Computed values

compound & symmetry & case & theory & remark & surface energy σ [J/m^2] \\
\hline
Li3MoO4(OH) & P-1 & (1-11) surface & r2SCAN meta-GGA & - & 0.48 \\
(010)-oriented monoclinic Ga$_3$AlSeTe$_5$ surface & #8 & d$_{slab}$ = 4.1 Å & HSE06 hybrid DFT & - & 0.23 \\
TlPO4 & Cmcm & (112) surface & r2SCAN+rVV10 & - & 0.87 \\
(010)-oriented orthorhombic NbW$_5$ surface & #65 & a half-occupied layer of NbW termination above 2 W & r2SCAN meta-GGA & - & 4.06 \\
(10$\bar{1}$2)-oriented hexagonal Yb$_2$Fe$_3$O$_7$ surface & #194 & - & r2SCAN meta-GGA & - & 1.05 \\
BaSrZnWO6 & F-43m & (111) surface & r2SCAN meta-GGA & - & 1.04 \\
(20$\bar{2}$1)-oriented hexagonal CeNiZn surface & #189 & - & r2SCAN meta-GGA & - & 1.15 \\
(010)-oriented orthorhombic Th$_2$TiN$_3$ surface & #71 & - & r2SCAN meta-GGA & - & 1.68 \\
(10$\bar{1}$4)-oriented rhombohedral MnGe(BO$_3$)$_2$ surface & #148 & O termination above O and B & r2SCAN+U & - & 0.88 \\
FeCoSb4 & P2/m & (110) surface, 11.2 Å film & PET-OMat-S (machine-learned potential) & - & 0.75 \\
(021)-oriented orthorhombic SrVS$_3$ surface & #36 & - & r2SCAN meta-GGA & may be polar & 0.32 \\
(110)-oriented orthorhombic ZnSO$_4$ surface & #63 & O termination above S and 2 O & r2SCAN meta-GGA & - & 0.73 \\
(211)-oriented cubic Sr$_3$Ta$_4$O$_{12}$ surface & #204 & - & r2SCAN meta-GGA & - & 1.49 \\
(001)-oriented cubic IrAsTe surface & #198 & d$_{slab}$ = 12.3 Å & r2SCAN meta-GGA & - & 1.14 \\
(010)-oriented monoclinic LiCaGaN$_2$ surface & #14 & LiN termination above CaGaN & r2SCAN meta-GGA & - & 1.48 \\
(110)-oriented monoclinic Na$_2$Ti$_6$O$_{13}$ surface & #12 & - & r2SCAN meta-GGA & - & 0.88 \\